Task: estimate the r2SCAN+rVV10 with HSE06 band edges result for SrSb2O6(10-12) on top of Se(10-10).
Answer: barrier height for holes going from SrSb2O6 to Se -2.54 eV and barrier height for electrons going from Se to SrSb2O6 0.74 eV

Q: What does r2SCAN+rVV10 give for MgGeP2(101) on top of AgAlSe2(101), coincidence cell 4 (remark: this method missed its lab check)?
A: The barrier height for holes going from MgGeP2 to AgAlSe2 is -0.11 eV and the barrier height for electrons going from AgAlSe2 to MgGeP2 is -0.20 eV.

Task: estimate the r2SCAN+rVV10 with HSE06 band edges result for Sr3Sn2O7(100) on top of AgBr(100).
Answer: barrier height for holes going from Sr3Sn2O7 to AgBr -1.70 eV and barrier height for electrons going from AgBr to Sr3Sn2O7 0.49 eV

Task: estimate the r2SCAN+rVV10 with HSE06 band edges result for cubic La2O3(110) on top of Cu3NbSe4(110).
Answer: barrier height for holes going from La2O3 to Cu3NbSe4 -1.18 eV and barrier height for electrons going from Cu3NbSe4 to La2O3 1.58 eV

Q: What does r2SCAN+rVV10 with HSE06 band edges give for Bi2TeO5(100) on top of rhombohedral MoS2(0001)?
A: The barrier height for holes going from Bi2TeO5 to MoS2 is -0.473 eV and the barrier height for electrons going from MoS2 to Bi2TeO5 is 1.20 eV.

Q: What does r2SCAN+rVV10 with HSE06 band edges give for F-43m CdTe(110) on C2/m HgCdO2(100)?
A: The barrier height for holes going from CdTe to HgCdO2 is 1.32 eV and the barrier height for electrons going from HgCdO2 to CdTe is 0.76 eV.

Task: estimate the r2SCAN+rVV10 with HSE06 band edges result for Dy2O3(110) on top of Sb2TeSe2(0001) (remark: 4f levels left out).
Answer: barrier height for holes going from Dy2O3 to Sb2TeSe2 -1.41 eV and barrier height for electrons going from Sb2TeSe2 to Dy2O3 3.58 eV

Task: estimate the r2SCAN+rVV10 with HSE06 band edges result for TbNiSb(100) on top of NaMgAs(001) (remark: 4f levels left out).
Answer: barrier height for holes going from TbNiSb to NaMgAs 1.72 eV and barrier height for electrons going from NaMgAs to TbNiSb 0.415 eV